DFT results

TlCaI3 [Pnma] was studied in r²SCAN+rVV10, where its net magnetic moment μ equals 0.00 Bohr magnetons per atom.